Q: What does r²SCAN+U+rVV10 give for hexagonal Cl9Cs3Fe2 in P6_3/mmc?
A: The shear modulus of elasticity is 9.4 GPa, the E is 23.8 GPa, the ν is 0.26, the ρ is 3.47 g cm⁻³, the inverse volume compressibility is 16.8 GPa and the A^U is 0.19.